{"formula": "MoRu3", "sg": "P-6m2, #187", "xc": "PBEsol", "resistivity times mean free path, ρλ (in the basal plane) [10⁻¹⁶ Ω m²]": 5.171, "resistivity times mean free path, ρλ (along c) [10⁻¹⁶ Ω m²]": 6.463}
{"formula": "Zn2Sn2GeO8", "sg": "C2/m, #12", "xc": "PBEsol", "remark": "doubtful", "hole mass (harmonic mean over directions) [m_e]": 1.897}
{"formula": "PbTiO3", "sg": "P4mm", "case": "+2.25% biaxial strain in the (001) plane, other dimensions held", "xc": "r²SCAN0", "calculated band gap [eV]": 4.01}
{"formula": "K2HgF6", "sg": "Fm-3m, #225", "xc": "PBE", "largest atomic moment [μB]": 0.52, "magnetisation [T]": 0.00, "lead of parallel spins over the best other order [meV per magnetic atom]": -14}
{"formula": "Mg3S2Se", "sg": "Immm, #71", "xc": "PBEsol", "volume [Å³ per atom]": 18.3}
{"formula": "TaMn2B4", "sg": "Immm, #71", "xc": "r2SCAN", "largest atomic moment [μB]": 2.35, "magnetisation [T]": 0.88, "size of the spin polarisation at Fermi level [%]": 20, "lead of parallel spins over the best other order [meV per magnetic atom]": 61}
{"formula": "Lu2Be4O", "sg": "P-6m2", "xc": "r2SCAN", "energy of formation [eV per atom]": -0.76}
{"formula": "V5Mo3CrSn", "sg": "Cm", "xc": "PBE", "density [g/cm³]": 8.12, "energy above competing phases [meV/atom]": 20, "cohesive energy [eV/atom]": 5.38, "states at Fermi level [per eV per atom]": 0.82}